First-principles data

Formula, Space group, Method, Result
VOTe, "Cmmm, no. 65", SevenNet-0 (machine-learned potential), cell volume V 219.2 Å³; number of formula units Z 4
Zr5IrCu4, "P4/mmm, no. 123", r2SCAN, volume of the conventional unit cell (10 atoms) 174.5 Å³
Mo3Pt5, P4/mmm, r2SCAN, volume of the unit cell 121.6 Å³; number of formula units Z 1; volume per atom 15.20 Å³
YTaGa, "P4/nmm, no. 129", LDA, volume of the conventional unit cell 123.2 Å³; number of formula units Z 2
Mn5Ga3Al2, "C2/m, no. 12", MACE-MPA-0 (machine-learned potential), unit cell volume 272.0 Å³; number of formula units Z 2; volume per atom 13.60 Å³
Be2Zn4TeSe5, "Cm, no. 8", HSE06, unit-cell volume 529.3 Å³; number of formula units Z 2
CrH3, "Pm-3m, no. 221", PET-OMat-S (machine-learned potential), unit cell volume (Z = 1) 21.15 Å³; volume per atom 5.286 Å³
In2B2Al3Sb7, R3m, PBEsol, volume of the conventional unit cell (hexagonal axes) 1154 Å³; number of formula units Z 3; volume per atom 27.47 Å³
Be4Zn4S7Se, "P3m1, no. 156", PET-OMat-S (machine-learned potential), unit cell volume 283.0 Å³; number of formula units Z 1; volume per atom 17.69 Å³
Fe2(C2O4)(HPO4)2·4H2O, "P21/c, no. 14", r2SCAN+U+rVV10, volume of the conventional unit cell (64 atoms) 600.3 Å³
face-centered tetragonal In, -, PET-OMat-S (machine-learned potential), conventional cell volume 55.05 Å³; number of atoms in the cell 2
Ba2IrO6, Fm-3m, SevenNet-l3i5 (machine-learned potential), unit cell volume 576.8 Å³; number of formula units Z 4